Compound  Space group  Case  Theory  Result
S (sulfur)  No. 20  biaxially strained by +1.5% in the (001) plane, cell otherwise fixed  HSE06+D3  average nearest-neighbor distance 2.007 Å; minimum distance from S to its nearest neighbors 2.007 Å; maximum distance from S to its first-shell neighbors 2.007 Å
Co1 Nb1 Ti4  No. 123  [001], [100] shear strain component = +6.75%  r²SCAN  average nearest-neighbor distance 2.670 Å; minimum distance from Nb to its nearest neighbors 2.833 Å; maximum distance from Nb to its first-shell neighbors 3.084 Å